First-principles data

According to r²SCAN, TiSiS (space group P4/nmm) has a hull distance of 40 meV atom⁻¹, an atomisation energy per atom of 5.17 eV/atom, a D(EF) of 0.22 per eV per atom, an unrenormalised electronic heat capacity coefficient of 1.56 mJ/(mol K²) and a crystallographic density Dx of 4.02 g/cm³.
According to r²SCAN, Sc2AsSe (space group R-3m) has a hull distance of 6 meV atom⁻¹, an atomisation energy per atom of 5.12 eV/atom, a D(EF) of 0.42 per eV per atom, an unrenormalised electronic heat capacity coefficient of 3.96 mJ/(mol K²) and a crystallographic density Dx of 4.94 g/cm³.
According to r²SCAN, SmMgPd (space group P-62m, No. 189) has a hull distance of 0.0 meV atom⁻¹, a D(EF) of 0.76 per eV per atom, an unrenormalised electronic heat capacity coefficient of 5.40 mJ/(mol K²) and a crystallographic density Dx of 6.96 g/cm³.
According to r2SCAN+rVV10, BaAg2IrBr8 (space group P-1) has a hull distance of 49 meV atom⁻¹, an atomisation energy per atom of 3.21 eV/atom, a D(EF) of 0.56 per eV per atom, an unrenormalised electronic heat capacity coefficient of 15.7 mJ/(mol K²), a crystallographic density Dx of 5.79 g/cm³ and a spin-orbit-corrected formation energy per atom of -0.874 eV/atom.
According to r²SCAN, Li3YbSb2 (space group P-3m1) has a hull distance of 0.0 meV atom⁻¹, an atomisation energy per atom of 2.86 eV/atom, a D(EF) of 0.73 per eV per atom, an unrenormalised electronic heat capacity coefficient of 10.32 mJ/(mol K²), a crystallographic density Dx of 5.66 g/cm³ and a spin-orbit-corrected formation energy per atom of -0.900 eV/atom.
At the r²SCAN level, Ag4Zn3Al2 (space group P-1, No. 2) shows a hull distance of 12 meV atom⁻¹, an atomisation energy per atom of 2.60 eV/atom, a D(EF) of 0.21 per eV per atom, an unrenormalised electronic heat capacity coefficient of 4.41 mJ/(mol K²) and a crystallographic density Dx of 8.02 g/cm³.
At the r²SCAN level, CaFe2PN (space group Cmcm, No. 63) shows a hull distance of 5 meV atom⁻¹, an atomisation energy per atom of 4.73 eV/atom, a D(EF) of 0.10 per eV per atom, an unrenormalised electronic heat capacity coefficient of 1.20 mJ/(mol K²) and a crystallographic density Dx of 4.92 g/cm³.
According to r²SCAN, Sr3Zn4Sn4 (space group Immm, No. 71) has a hull distance of 46 meV atom⁻¹, an atomisation energy per atom of 2.69 eV/atom, a D(EF) of 0.31 per eV per atom, an unrenormalised electronic heat capacity coefficient of 8.1 mJ/(mol K²), a crystallographic density Dx of 5.67 g/cm³ and a spin-orbit-corrected formation energy per atom of -0.475 eV/atom.
At the r²SCAN level, Y5CoAg4 (space group P4/mmm, No. 123) shows a hull distance of 5 meV atom⁻¹, an atomisation energy per atom of 3.96 eV/atom, a D(EF) of 0.64 per eV per atom, an unrenormalised electronic heat capacity coefficient of 15.2 mJ/(mol K²) and a crystallographic density Dx of 6.75 g/cm³.
According to r2SCAN+U, FeIrO4 (space group P2/c, No. 13) has a hull distance of 56 meV atom⁻¹, a D(EF) of 0.38 per eV per atom, an unrenormalised electronic heat capacity coefficient of 5.40 mJ/(mol K²), a crystallographic density Dx of 8.27 g/cm³ and a spin-orbit-corrected formation energy per atom of -1.216 eV/atom.
At the r²SCAN level, ScHfZn3 (space group Cmcm, No. 63) shows a hull distance of 17 meV atom⁻¹, an atomisation energy per atom of 3.29 eV/atom, a D(EF) of 0.75 per eV per atom, an unrenormalised electronic heat capacity coefficient of 8.80 mJ/(mol K²), a crystallographic density Dx of 7.94 g/cm³ and a spin-orbit-corrected formation energy per atom of -0.327 eV/atom.
According to r²SCAN, ordered Mg1.5Zn0.5Ag (space group Cmmm, No. 65) has a hull distance of 19 meV atom⁻¹, an atomisation energy per atom of 2.22 eV/atom, a D(EF) of 0.26 per eV per atom, an unrenormalised electronic heat capacity coefficient of 1.86 mJ/(mol K²) and a crystallographic density Dx of 5.51 g/cm³.